Calculations on Ba₂Ca₂BiSbS (space group I4mm) with r2SCAN shifted to the HSE06 gap with spin–orbit coupling yield a calculated absorption onset relative to the band gap of 0.08 eV, a direct absorption onset at α = 10 μm⁻¹ of 1.81 eV, an absorption coefficient at 589 nm from direct transitions of 23 per μm and a photovoltaic efficiency limit of a 0.5 μm film from direct optical transitions of 17.9 %. Calculations on LaTiO₂N (space group P1) with r2SCAN shifted to the HSE06 gap yield a calculated absorption onset relative to the band gap of 0.56 eV, a direct absorption onset at α = 10 μm⁻¹ of 2.81 eV, an absorption coefficient at 589 nm from direct transitions of 3.0 per μm and a photovoltaic efficiency limit of a 0.5 μm film from direct optical transitions of 15.1 %. Calculations on Rb3PbSn2Cl9 (space group P-3m1) with r2SCAN+rVV10 shifted to the HSE06 gap yield a calculated absorption onset relative to the band gap of 0.04 eV, a direct absorption onset at α = 10 μm⁻¹ of 2.61 eV, an absorption coefficient at 589 nm from direct transitions of 5.1 per μm and a photovoltaic efficiency limit of a 0.5 μm film from direct optical transitions of 27.7 %. With r2SCAN+rVV10 shifted to the HSE06 gap, we obtain for NpBr₂Cl₃ (space group Imm2) a calculated absorption onset relative to the band gap of 0.08 eV, a direct absorption onset at α = 10 μm⁻¹ of 2.47 eV, an absorption coefficient at 589 nm from direct transitions of 0.42 per μm and a photovoltaic efficiency limit of a 0.5 μm film from direct optical transitions of 18.7 %.